Simulation summary

r²SCAN+U gives Ba2MnB6O12 (R-3) a vibrational entropy at 50 K of 29 J/(mol K), a vibrational entropy at 100 K of 105 J/(mol K), a vibrational entropy at 200 K of 242 J/(mol K), a vibrational entropy at 298 K of 355 J/(mol K), a vibrational entropy at 600 K of 615 J/(mol K) and a vibrational entropy at 1000 K of 850 J/(mol K).
r2SCAN meta-GGA gives tetragonal AgZn2GaS4 (I-42m) a vibrational entropy at 50 K of 33.6 J/(mol K), a vibrational entropy at 100 K of 88.8 J/(mol K), a vibrational entropy at 200 K of 183.2 J/(mol K), a vibrational entropy at 298 K of 252.0 J/(mol K), a vibrational entropy at 600 K of 384.0 J/(mol K) and a vibrational entropy at 1000 K of 484.8 J/(mol K).
r2SCAN meta-GGA gives cubic ScRu3C (Pm-3m) a vibrational entropy at 50 K of 6.0 J/(mol K), a vibrational entropy at 100 K of 33.0 J/(mol K), a vibrational entropy at 200 K of 86.0 J/(mol K), a vibrational entropy at 298 K of 126.0 J/(mol K), a vibrational entropy at 600 K of 205.0 J/(mol K) and a vibrational entropy at 1000 K of 267.0 J/(mol K).
r2SCAN meta-GGA predicts that wurtzite-derived magnesium germanium nitride (MgGeN2) has a vibrational entropy at 50 K of 1.6 J/(mol K), a vibrational entropy at 100 K of 9.6 J/(mol K), a vibrational entropy at 200 K of 33.2 J/(mol K), a vibrational entropy at 298 K of 56.8 J/(mol K), a vibrational entropy at 600 K of 112.8 J/(mol K) and a vibrational entropy at 1000 K of 160.0 J/(mol K).
r2SCAN meta-GGA predicts that monoclinic Y4N2Te2S (C2/m) has a vibrational entropy at 50 K of 30.6 J/(mol K), a vibrational entropy at 100 K of 93.6 J/(mol K), a vibrational entropy at 200 K of 199.8 J/(mol K), a vibrational entropy at 298 K of 275.4 J/(mol K), a vibrational entropy at 600 K of 421.2 J/(mol K) and a vibrational entropy at 1000 K of 533.7 J/(mol K).
r2SCAN meta-GGA gives rhombohedral ScFe6Ge4 (R-3m) a vibrational entropy at 50 K of 20 J/(mol K), a vibrational entropy at 100 K of 90 J/(mol K), a vibrational entropy at 200 K of 228 J/(mol K), a vibrational entropy at 298 K of 326 J/(mol K), a vibrational entropy at 600 K of 509 J/(mol K) and a vibrational entropy at 1000 K of 648 J/(mol K).
r2SCAN meta-GGA gives monoclinic strontium amide (Sr(NH2)2) (P21/c) a vibrational entropy at 50 K of 13.3 J/(mol K), a vibrational entropy at 100 K of 38.5 J/(mol K), a vibrational entropy at 200 K of 86.1 J/(mol K), a vibrational entropy at 298 K of 123.2 J/(mol K), a vibrational entropy at 600 K of 203.7 J/(mol K) and a vibrational entropy at 1000 K of 270.9 J/(mol K).
r²SCAN+rVV10 gives CrW2Se2S4 (R3m) a vibrational entropy at 50 K of 17.1 J/(mol K), a vibrational entropy at 100 K of 60.3 J/(mol K), a vibrational entropy at 200 K of 152.1 J/(mol K), a vibrational entropy at 298 K of 225.0 J/(mol K), a vibrational entropy at 600 K of 370.8 J/(mol K) and a vibrational entropy at 1000 K of 482.4 J/(mol K).
r²SCAN+rVV10 gives orthorhombic RbBi3S5 (Pnma) a vibrational entropy at 50 K of 67.5 J/(mol K), a vibrational entropy at 100 K of 154.8 J/(mol K), a vibrational entropy at 200 K of 281.7 J/(mol K), a vibrational entropy at 298 K of 364.5 J/(mol K), a vibrational entropy at 600 K of 517.5 J/(mol K) and a vibrational entropy at 1000 K of 631.8 J/(mol K).
r2SCAN meta-GGA gives hexagonal Ba2La3Si3O12F (P63/m) a vibrational entropy at 50 K of 40 J/(mol K), a vibrational entropy at 100 K of 134 J/(mol K), a vibrational entropy at 200 K of 315 J/(mol K), a vibrational entropy at 298 K of 458 J/(mol K), a vibrational entropy at 600 K of 764 J/(mol K) and a vibrational entropy at 1000 K of 1014 J/(mol K).
r²SCAN+rVV10 gives ZnS2O6F2 (P-3) a vibrational entropy at 50 K of 21 J/(mol K), a vibrational entropy at 100 K of 66 J/(mol K), a vibrational entropy at 200 K of 146 J/(mol K), a vibrational entropy at 298 K of 211 J/(mol K), a vibrational entropy at 600 K of 358 J/(mol K) and a vibrational entropy at 1000 K of 484 J/(mol K).
r2SCAN meta-GGA predicts that monoclinic CaMg(TeO3)2 (C2/c) has a vibrational entropy at 50 K of 29 J/(mol K), a vibrational entropy at 100 K of 78 J/(mol K), a vibrational entropy at 200 K of 167 J/(mol K), a vibrational entropy at 298 K of 238 J/(mol K), a vibrational entropy at 600 K of 389 J/(mol K) and a vibrational entropy at 1000 K of 510 J/(mol K).
r2SCAN meta-GGA predicts that ZrCu5 (F-43m) has a vibrational entropy at 50 K of 17.4 J/(mol K), a vibrational entropy at 100 K of 65.4 J/(mol K), a vibrational entropy at 200 K of 146.4 J/(mol K), a vibrational entropy at 298 K of 201.0 J/(mol K), a vibrational entropy at 600 K of 302.4 J/(mol K) and a vibrational entropy at 1000 K of 378.0 J/(mol K).
r2SCAN meta-GGA gives tetragonal PrMn2Si2 (I4/mmm) a vibrational entropy at 50 K of 10.0 J/(mol K), a vibrational entropy at 100 K of 41.0 J/(mol K), a vibrational entropy at 200 K of 100.5 J/(mol K), a vibrational entropy at 298 K of 144.0 J/(mol K), a vibrational entropy at 600 K of 226.5 J/(mol K) and a vibrational entropy at 1000 K of 289.5 J/(mol K).
r2SCAN meta-GGA gives monoclinic LiCaGaN2 (P21/c) a vibrational entropy at 50 K of 2.5 J/(mol K), a vibrational entropy at 100 K of 15.5 J/(mol K), a vibrational entropy at 200 K of 51.5 J/(mol K), a vibrational entropy at 298 K of 85.5 J/(mol K), a vibrational entropy at 600 K of 160.5 J/(mol K) and a vibrational entropy at 1000 K of 221.5 J/(mol K).
r²SCAN+rVV10 predicts that monoclinic ScSbS3 (P21/m) has a vibrational entropy at 50 K of 14.0 J/(mol K), a vibrational entropy at 100 K of 46.5 J/(mol K), a vibrational entropy at 200 K of 107.0 J/(mol K), a vibrational entropy at 298 K of 151.0 J/(mol K), a vibrational entropy at 600 K of 234.5 J/(mol K) and a vibrational entropy at 1000 K of 297.0 J/(mol K).
r²SCAN+U+rVV10 gives hexagonal Cs3V2Cl9 (P63/mmc) a vibrational entropy at 50 K of 92 J/(mol K), a vibrational entropy at 100 K of 224 J/(mol K), a vibrational entropy at 200 K of 416 J/(mol K), a vibrational entropy at 298 K of 543 J/(mol K), a vibrational entropy at 600 K of 780 J/(mol K) and a vibrational entropy at 1000 K of 956 J/(mol K).
r²SCAN+U predicts that orthorhombic Ba4FeRuO8 (Cmmm) has a vibrational entropy at 50 K of 29 J/(mol K), a vibrational entropy at 100 K of 104 J/(mol K), a vibrational entropy at 200 K of 245 J/(mol K), a vibrational entropy at 298 K of 354 J/(mol K), a vibrational entropy at 600 K of 577 J/(mol K) and a vibrational entropy at 1000 K of 750 J/(mol K).
r²SCAN+rVV10 gives orthorhombic ordered HgTe0.25S0.75 (Pmn21) a vibrational entropy at 50 K of 28.6 J/(mol K), a vibrational entropy at 100 K of 49.4 J/(mol K), a vibrational entropy at 200 K of 77.8 J/(mol K), a vibrational entropy at 298 K of 96.2 J/(mol K), a vibrational entropy at 600 K of 130.2 J/(mol K) and a vibrational entropy at 1000 K of 155.6 J/(mol K).
r2SCAN meta-GGA gives trigonal PbAs2O6 (P-31m) a vibrational entropy at 50 K of 18.0 J/(mol K), a vibrational entropy at 100 K of 49.5 J/(mol K), a vibrational entropy at 200 K of 111.6 J/(mol K), a vibrational entropy at 298 K of 167.4 J/(mol K), a vibrational entropy at 600 K of 297.0 J/(mol K) and a vibrational entropy at 1000 K of 404.1 J/(mol K).
r²SCAN+rVV10 predicts that monoclinic indium(III) chloride (InCl3) (C2/m) has a vibrational entropy at 50 K of 20.4 J/(mol K), a vibrational entropy at 100 K of 52.8 J/(mol K), a vibrational entropy at 200 K of 105.2 J/(mol K), a vibrational entropy at 298 K of 141.2 J/(mol K), a vibrational entropy at 600 K of 208.4 J/(mol K) and a vibrational entropy at 1000 K of 258.8 J/(mol K). As measured, InCl3 (C2/m) has a standard entropy of 141 J/(mol K) (298 K).
r²SCAN+rVV10 predicts that monoclinic InGeS3 (C2/m) has a vibrational entropy at 50 K of 20.0 J/(mol K), a vibrational entropy at 100 K of 54.0 J/(mol K), a vibrational entropy at 200 K of 113.0 J/(mol K), a vibrational entropy at 298 K of 155.5 J/(mol K), a vibrational entropy at 600 K of 238.0 J/(mol K) and a vibrational entropy at 1000 K of 301.0 J/(mol K).
r²SCAN+rVV10 gives monoclinic AgAuSe (P21) a vibrational entropy at 50 K of 31.5 J/(mol K), a vibrational entropy at 100 K of 66.6 J/(mol K), a vibrational entropy at 200 K of 112.2 J/(mol K), a vibrational entropy at 298 K of 140.7 J/(mol K), a vibrational entropy at 600 K of 192.3 J/(mol K) and a vibrational entropy at 1000 K of 230.4 J/(mol K).
r2SCAN meta-GGA predicts that monoclinic Ir2O2F3 (C2/c) has a vibrational entropy at 50 K of 7.7 J/(mol K), a vibrational entropy at 100 K of 32.2 J/(mol K), a vibrational entropy at 200 K of 87.5 J/(mol K), a vibrational entropy at 298 K of 135.1 J/(mol K), a vibrational entropy at 600 K of 239.4 J/(mol K) and a vibrational entropy at 1000 K of 324.1 J/(mol K).